[DFT-r2SCAN] Ba8Ag3Au2 (Cmmm): μ_Au = 0.09 μB
[DFT-r2SCAN] TiMo3Fe8 (P3m1): μ_Ti = -0.49 μB
[DFT-r2SCAN] NiMn2Te4 (C2/m): μ_Ni = -0.98 μB, μ_Mn = 3.99 μB
[DFT-r2SCAN] Tl2AmP4O12 (I-4): μ_Am = 6.31 μB
[r2SCAN+U+rVV10] Zn2MnBr8 (C2/m): μ_Mn = 3.86 μB
[DFT-r2SCAN] MnCmSe3 (Cmcm): μ_Mn = 3.99 μB, local magnetic moment on Cm = 6.80 μB
[DFT-r2SCAN] ScHf5Co6 (Immm): μ_Sc = -0.23 μB
[r2SCAN+rVV10] RbCuIrCl6 (C2): μ_Cu = 0.54 μB, μ_Ir = 0.09 μB